| formula | space group | system | method | formation energy of a 5 nm particle, from slabs that a learned potential relaxed and DFT didn't [eV per atom] |
|---|---|---|---|---|
| MgIr | P63/mmc | face: (0 0 1) | r2SCAN, with faces that a learned potential relaxed and DFT didn't | -0.033 |